Calculated properties

Compound; Space group; Functional; Remark; Result
Ba2Fe7GaMn2O16; Pc; r2SCAN+U; -; total spin moment per formula unit 0.00 μB
FeCoNi; P3m1; revTPSS; another spin order may be lower; magnetic moment per formula unit 5.02 μB